Calculated properties

WMoAgAl5 (space group P4/mmm); DFT-r2SCAN (remark: without LO-TO splitting); maximum zone-center phonon frequency (no LO-TO splitting): 363 cm⁻¹
AlB2-type magnesium diboride (space group P6/mmm), at p = 10 GPa; WC (remark: without LO-TO splitting); maximum zone-center phonon frequency (no LO-TO splitting): 711 cm⁻¹